- yavapaiite-type BaGe(PO4)2 (C2/m), F on O's site, site 4i at 0.32 0 0.88: r2SCAN with HSE06 band edges transition level above valence band (+1/-1) 4.28 eV, transition level below conduction band (+1/-1) 2.26 eV
- SnGeO4 (Cmmm), H interstitial: r2SCAN with HSE06 band edges transition level above valence band (+1/0) 2.95 eV, transition level below conduction band (+1/0) 0.02 eV
- amorphous In2O3, V on In's site, mean over sites: HSE06 (remark: this method failed its lab check; a learned potential made the glass; often metastable) transition level above valence band (+1/0) 2.71 eV, transition level below conduction band (+1/0) -0.59 eV
- 2H-copper scandium oxide (P6_3/mmc), Zr substitutional on Sc: HSE06 transition level above valence band (+1/-1) 2.72 eV, transition level below conduction band (+1/-1) 0.94 eV